Within r2SCAN+rVV10, Ra$_2$SrCl$_6$ (P$\bar{6}$) is found to have a cell volume (9 atoms) of 262.7 Å³.
Within r2SCAN meta-GGA, SmCuS$_2$ (P2$_1$/c) is found to have a cell volume of 309.3 Å³ and a number of atoms in the cell of 16.
Within SevenNet-0 (machine-learned potential), WHfO4 (Pnc2) is found to have a cell volume (Z = 2) of 149.8 Å³.
Within r2SCAN+rVV10, Ba$_2$SnBiSb (Pmmn) is found to have a cell volume of 367.3 Å³ and a number of atoms in the cell of 10.
ε-In$_2$S$_3$ was studied in r2SCAN+rVV10, where its cell volume (hexagonal axes) equals 661.7 Å³ and its number of atoms in the cell equals 30.
Within r2SCAN+rVV10, KTl$_2$BSe$_3$ (P2$_1$/m) is found to have a cell volume (Z = 2) of 384.7 Å³.
cubic SrSnO$_3$ was studied in DFT (PBE), where its cell volume (Z = 1) equals 68.97 Å³.
Ti4GaSn (P-6m2) was studied in PET-OMAD-S (machine-learned potential), where its cell volume (Z = 1) equals 100.4 Å³ and its volume per atom equals 16.74 Å³.
Within r2SCAN meta-GGA, La$_2$AsBi (P4/mmm) is found to have a cell volume of 133.6 Å³ and a number of atoms in the cell of 4.
InGaSe$_2$ (Cm) was studied in rev-vdW-DF2, where its cell volume equals 201.9 Å³ and its number of formula units Z equals 2.
Within r2SCAN meta-GGA, In$_4$P$_3$Bi (Amm2) is found to have a cell volume of 458.3 Å³, a number of formula units Z of 2 and a volume per atom of 28.64 Å³.
Sc$_2$ZrPt (Cmcm) was studied in r2SCAN meta-GGA, where its cell volume (Z = 4) equals 344.2 Å³.
Within r2SCAN meta-GGA, Ni14AlSb (P4/mmm) is found to have a cell volume (16 atoms) of 178.9 Å³.
Within DFT-LDA, ordered Sn$_{0.25}$Si$_{0.75}$ (Pmmn) is found to have a cell volume of 182.8 Å³ and a number of atoms in the cell of 8.
Within r2SCAN+U, MnReF6 (R3) is found to have a cell volume (hexagonal axes, 24 atoms) of 362.2 Å³ and a volume per atom of 15.09 Å³.
Within r2SCAN+U, Li2Mn3Fe2O10 (Cm) is found to have a cell volume (34 atoms) of 337.3 Å³ and a volume per atom of 9.920 Å³.
Within r2SCAN meta-GGA, Pb$_5$C$_3$Ge$_2$ (Imm2) is found to have a cell volume (Z = 2) of 473.3 Å³.
Within rVV10, SnTiNb$_2$S$_8$ (Cm) is found to have a cell volume of 500.1 Å³, a number of formula units Z of 2 and a volume per atom of 20.84 Å³.
Within r2SCAN meta-GGA, CdPbAs$_2$ (I$\bar{4}$2d) is found to have a cell volume (16 atoms) of 479.9 Å³.
Pd$_3$Ir$_3$GeSi$_2$ (P$\bar{6}$) was studied in DFT (PBEsol), where its cell volume equals 128.2 Å³ and its number of formula units Z equals 1.
BaAl$_2$HfO$_6$ (P2$_1$/m) was studied in MACE-MPA-0 (machine-learned potential), where its cell volume equals 285.3 Å³ and its number of atoms in the cell equals 20.
Ti$_2$FePt$_9$ (P4/mmm) was studied in r2SCAN meta-GGA (remark: not the ground state), where its cell volume equals 179.2 Å³ and its number of atoms in the cell equals 12.
Within HSE06 hybrid DFT, BaSrTiS$_4$ (I4mm) is found to have a cell volume of 341.2 Å³ and a number of atoms in the cell of 14.
Rb$_2$K$_2$BeAs$_2$ (R$\bar{3}$m) was studied in DFT-LDA, where its cell volume (hexagonal axes) equals 706.0 Å³ and its number of formula units Z equals 3.